HSE06 gives MoTe₃ in P2₁/c, monoclinic a theoretical monolayer bandgap E_g of 0.56 eV. r2SCAN gives Sc₃BO₆ in Cmc2₁, orthorhombic a K_0 of 175 GPa.